Calculated properties

* CuHf3N (Cmcm): r²SCAN resistivity times mean free path along worst axis 22.6 ×10⁻¹⁶ Ω m²
* AgMgO4V (Pnma), vanadium vacancy defect, host decomposition products as atomic reservoirs: r²SCAN with HSE06 band edges (remark: further charges may be stable) formation energy with Fermi level at valence band top (charge -4) 12.40 eV, formation energy with Fermi level at valence band top (charge -5) 15.35 eV
* FeNaSe3V (P21/m): r²SCAN field gradient Vzz (Na) 0.57 ×10²¹ V/m², field gradient's asymmetry (Na) 0.17, quadrupole coupling size (Na) 1.45 MHz, highest NQR line (Na) 0.726 MHz, field gradient Vzz (Fe) -1.59 ×10²¹ V/m², field gradient's asymmetry (Fe) 0.27
* Mg2In3Bi4 (C2/m): r²SCAN+rVV10 plasma frequency 4.50 eV, rms Fermi velocity 8.24 ×10⁵ m/s, resistivity times mean free path 22.8 ×10⁻¹⁶ Ω m², lowest plasma frequency 2.77 eV, highest plasma frequency 6.45 eV, resistivity times mean free path along best axis 12.6 ×10⁻¹⁶ Ω m²
* In3Ni2 (P-3m1): r²SCAN interband ε2 (0.5 eV) 24, interband ε2 (0.75 eV) 9.9, interband ε2 (1 eV) 18, interband ε2 (1.25 eV) 18, interband ε2 (1.5 eV) 20, interband ε2 (2 eV) 21
* α-MoSi2 (I4/mmm): GGA-PBEsol energy of formation -0.60 eV/atom; vs experimental value: formation enthalpy -131.8 kJ/mol (tetragonal, 298 K)
* Ru5Si2VY2 (P4/mbm): r²SCAN states at the Fermi level 0.32 per eV per atom
* Ca3(BO3)2 (R-3c): r²SCAN computed band gap 5.67 eV
* Ga2La6Si (Immm): r²SCAN energy of formation -0.45 eV/atom
* Cu2Li2O6Po (C2/m): r²SCAN shifted to the HSE06 gap computed onset above band gap 0.16 eV, onset of direct absorption at 10 per μm 3.08 eV, direct absorption at 589 nm 0.00 per μm, efficiency of an ideal solar cell 0.5 μm thick by direct absorption 12.9 %
* CuInLa (P-62m), (11-21) slab, outermost layer 2 Cu, subsurface 2 La: r²SCAN work function 3.07 eV
* Ga2Se5 (C2/m): rev-vdW-DF2 depth of a free layer's highest filled level below the vacuum's 5.55 eV, net moment of a free layer 0 μB per nm², computed excess of a free layer's least direct gap over its band gap 0.14 eV, computed excess of a free layer's band gap over the crystal's 0.45 eV
* C10H12N2O6SZn (C2/c): HSE computed band gap 3.94 eV
* ordered Sn0.2Si0.8C (I-4): GGA-PBEsol transverse speed of sound in a polycrystal 6.096 km/s, elastic Debye temperature 893.0 K
* NaZn2GaO4 (I-42m): GGA-PBEsol volume 12.2 Å³/atom
* Ba2FeTeO6 (C2/m): r²SCAN+U electrons per atom (filled shells, Te 5p) 1.2, band centre from the valence band top (filled shells, Te 5p) -6.72 eV, electrons per atom (filled shells, O 2p) 5.1, band centre from the valence band top (filled shells, O 2p) -3.61 eV